- CrVI4 (#2): r²SCAN+U+rVV10 ΘCW 39 K
- CsTlNbCl6 (#15): r²SCAN+rVV10 ΘCW 5.8 K
- Cr2FeAl (F-43m): r2SCAN ΘCW -2490 K
- Sc2CoAl3 (P63/mmc): r2SCAN ΘCW 20 K
- La12Co6Ge (#204): r2SCAN ΘCW 175 K
- Cu5MnBr12 (C2/m): r²SCAN+U+rVV10 ΘCW -27 K
- Fr3FeH6 (#225): r2SCAN ΘCW -0.89 K
- ScCrV2O6 (P1): r²SCAN+U ΘCW -36 K